Calculated properties

## tetragonal NaGd₂O₂ [I4/mmm]
r2SCAN+rVV10 results
maximum magnetic moment on an individual atom: 6.89 μB
saturation magnetisation μ_0M_s: 0.00 T
magnitude of the spin polarization at the Fermi level: 0.00 %
energy change from FM to the most stable non-FM ordering: -23 meV per magnetic atom

## BiMg2O4 [Fd-3m]
r²SCAN results
maximum magnetic moment on an individual atom: 0.17 μB
saturation magnetisation μ_0M_s: 0.00 T
magnitude of the spin polarization at the Fermi level: 0.00 %
energy change from FM to the most stable non-FM ordering: -7 meV per magnetic atom

## hexagonal Ta₂Mn₃Si [P6₃/mmc]
r²SCAN results
maximum magnetic moment on an individual atom: 2.00 μB
saturation magnetisation μ_0M_s: 0.00 T
magnitude of the spin polarization at the Fermi level: 0.00 %
energy change from FM to the most stable non-FM ordering: -19 meV per magnetic atom

## hexagonal ZnHfRuO₆ [P6₃22]
r²SCAN results
maximum magnetic moment on an individual atom: 1.13 μB
saturation magnetisation μ_0M_s: 0.23 T
magnitude of the spin polarization at the Fermi level: 100 %
energy change from FM to the most stable non-FM ordering: 20 meV per magnetic atom

## orthorhombic Sc₃Zr₂ [Cmcm]
r2SCAN+rVV10 results
remark: the magnetic order is undecided
maximum magnetic moment on an individual atom: 0.08 μB
saturation magnetisation μ_0M_s: 0.05 T
magnitude of the spin polarization at the Fermi level: 11 %
energy change from FM to the most stable non-FM ordering: 1 meV per magnetic atom

## B2 MnZn
r²SCAN results
maximum magnetic moment on an individual atom: 3.82 μB
saturation magnetisation μ_0M_s: 0.00 T
magnitude of the spin polarization at the Fermi level: 0.00 %
energy change from FM to the most stable non-FM ordering: -27.1 meV per magnetic atom
measured: Mn0.50Zn0.50 (alloy, β1, CsCl type, Pm-3m): ordered moment 3.4 μB (for Mn, canted, total Mn moment, neutron diffraction)

## monoclinic AgNi₂O₄ [P2/m]
r²SCAN results
remark: the magnetic order is undecided
maximum magnetic moment on an individual atom: 0.87 μB
saturation magnetisation μ_0M_s: 0.14 T
magnitude of the spin polarization at the Fermi level: 46 %
energy change from FM to the most stable non-FM ordering: 3 meV per magnetic atom

## monoclinic Al₄Ru₃O₁₂ [P2₁/c]
r²SCAN results
maximum magnetic moment on an individual atom: 0.87 μB
saturation magnetisation μ_0M_s: 0.00 T
magnitude of the spin polarization at the Fermi level: 0.00 %

## brownmillerite-type Sr₂Fe₂O₅ [Ima2]
r2SCAN+U results
maximum magnetic moment on an individual atom: 3.89 μB
saturation magnetisation μ_0M_s: 0.00 T
energy change from FM to the most stable non-FM ordering: -238 meV per magnetic atom
measured: Sr2Fe2O5 (Pnma): ordered moment 4.5 μB (for Fe, 77 K)

## trigonal Lu₂Cr₇N₉ [P3̄m1]
HSE results
maximum magnetic moment on an individual atom: 2.51 μB
saturation magnetisation μ_0M_s: 0.00 T
energy change from FM to the most stable non-FM ordering: -189 meV per magnetic atom

## orthorhombic Gd₄Mo₄O₁₁ [Pbam]
r²SCAN results
remark: the magnetic order is undecided
maximum magnetic moment on an individual atom: 6.86 μB
saturation magnetisation μ_0M_s: 0.00 T
energy change from FM to the most stable non-FM ordering: -4 meV per magnetic atom

## rhombohedral vanadium phosphorus trisulfide [R3̄]
r2SCAN+rVV10 results
maximum magnetic moment on an individual atom: 2.23 μB
saturation magnetisation μ_0M_s: 0.00 T
energy change from FM to the most stable non-FM ordering: -282 meV per magnetic atom

## triclinic MnGa₃O₆ [P1]
r2SCAN+U results
remark: the magnetic order is undecided
maximum magnetic moment on an individual atom: 3.34 μB
saturation magnetisation μ_0M_s: 0.00 T
energy change from FM to the most stable non-FM ordering: 0.0 meV per magnetic atom

## monoclinic Co₂Ni₅ [C2/m]
r²SCAN results
maximum magnetic moment on an individual atom: 2.04 μB
saturation magnetisation μ_0M_s: 1.16 T
magnitude of the spin polarization at the Fermi level: 68 %
energy change from FM to the most stable non-FM ordering: 78 meV per magnetic atom

## cubic sodium cuprate(III) [Fd3̄m]
HSE results
maximum magnetic moment on an individual atom: 1.05 μB
saturation magnetisation μ_0M_s: 0.59 T
energy change from FM to the most stable non-FM ordering: 29 meV per magnetic atom

## tetragonal IrOF₄ [I4/m]
r²SCAN results
maximum magnetic moment on an individual atom: 0.85 μB
saturation magnetisation μ_0M_s: 0.00 T
energy change from FM to the most stable non-FM ordering: -123.2 meV per magnetic atom

## Mg2MnGeO6 [R-3]
r2SCAN+U results
remark: the magnetic order is undecided
maximum magnetic moment on an individual atom: 2.63 μB
saturation magnetisation μ_0M_s: 0.36 T
energy change from FM to the most stable non-FM ordering: 0.0 meV per magnetic atom

## orthorhombic CrTi₂O₆ [Cmmm]
r²SCAN results
remark: the magnetic order is undecided
maximum magnetic moment on an individual atom: 1.90 μB
saturation magnetisation μ_0M_s: 0.26 T
magnitude of the spin polarization at the Fermi level: 100 %
energy change from FM to the most stable non-FM ordering: 1 meV per magnetic atom

## EuY17Ga5SiO36 [Cm]
r²SCAN results
remark: the magnetic order is undecided
maximum magnetic moment on an individual atom: 6.58 μB
saturation magnetisation μ_0M_s: 0.10 T
energy change from FM to the most stable non-FM ordering: 0.0 meV per magnetic atom

## rhombohedral vanadium(III) fluoride [R3̄c]
r2SCAN+U results
maximum magnetic moment on an individual atom: 1.54 μB
saturation magnetisation μ_0M_s: 0.47 T
energy change from FM to the most stable non-FM ordering: 4 meV per magnetic atom

## triclinic NaV₃O₇ [P1]
HSE results
maximum magnetic moment on an individual atom: 1.51 μB
saturation magnetisation μ_0M_s: 0.00 T
energy change from FM to the most stable non-FM ordering: -4 meV per magnetic atom

## Rh5AuC4 [P-1]
r²SCAN results
remark: the magnetic order is undecided
maximum magnetic moment on an individual atom: 0.70 μB
saturation magnetisation μ_0M_s: 0.05 T
magnitude of the spin polarization at the Fermi level: 1 %
energy change from FM to the most stable non-FM ordering: 0.0 meV per magnetic atom

## tetragonal Ta₇Fe₁₇Ga₈ [I4mm]
r²SCAN results
maximum magnetic moment on an individual atom: 2.58 μB
saturation magnetisation μ_0M_s: 0.06 T
magnitude of the spin polarization at the Fermi level: 4 %
energy change from FM to the most stable non-FM ordering: -86 meV per magnetic atom

## orthorhombic TaNb₂Se₅ [C222₁]
r2SCAN+rVV10 results
remark: the magnetic order is undecided
maximum magnetic moment on an individual atom: 1.00 μB
saturation magnetisation μ_0M_s: 0.04 T
magnitude of the spin polarization at the Fermi level: 24 %
energy change from FM to the most stable non-FM ordering: 0.0 meV per magnetic atom

## trigonal Co₃Mo₈N₁₂ [P3̄1m]
r²SCAN results
remark: the magnetic order is undecided
maximum magnetic moment on an individual atom: 2.28 μB
saturation magnetisation μ_0M_s: 0.00 T
magnitude of the spin polarization at the Fermi level: 0.00 %
energy change from FM to the most stable non-FM ordering: -38 meV per magnetic atom

## monoclinic CaLaCoNbO₆ [Pc]
r²SCAN results
maximum magnetic moment on an individual atom: 2.56 μB
saturation magnetisation μ_0M_s: 0.00 T
energy change from FM to the most stable non-FM ordering: -10 meV per magnetic atom

## triclinic BiIrSbO₇ [P1̄]
r2SCAN+rVV10 results
maximum magnetic moment on an individual atom: 0.95 μB
saturation magnetisation μ_0M_s: 0.00 T
energy change from FM to the most stable non-FM ordering: -85.7 meV per magnetic atom

## orthorhombic Ti₃Se₄ [Cmm2]
r²SCAN results
maximum magnetic moment on an individual atom: 1.02 μB
saturation magnetisation μ_0M_s: 0.00 T
magnitude of the spin polarization at the Fermi level: 0.00 %
energy change from FM to the most stable non-FM ordering: -46 meV per magnetic atom

## orthorhombic Pb₂Fe₂O₅ [Pbcn]
r²SCAN results
maximum magnetic moment on an individual atom: 3.46 μB
saturation magnetisation μ_0M_s: 0.00 T
energy change from FM to the most stable non-FM ordering: -350 meV per magnetic atom

## rhombohedral Gd₃InO₆ [R3̄]
r²SCAN results
maximum magnetic moment on an individual atom: 6.84 μB
saturation magnetisation μ_0M_s: 0.00 T
energy change from FM to the most stable non-FM ordering: -3 meV per magnetic atom

## MgTaNb2O3 [P4/mmm]
r²SCAN results
maximum magnetic moment on an individual atom: 0.44 μB
saturation magnetisation μ_0M_s: 0.00 T
magnitude of the spin polarization at the Fermi level: 0.00 %
energy change from FM to the most stable non-FM ordering: -41 meV per magnetic atom

## monoclinic Ti₄In₃B₂ [C2/m]
r²SCAN results
remark: the magnetic order is undecided
maximum magnetic moment on an individual atom: 0.95 μB
saturation magnetisation μ_0M_s: 0.00 T
magnitude of the spin polarization at the Fermi level: 0.00 %
energy change from FM to the most stable non-FM ordering: -3 meV per magnetic atom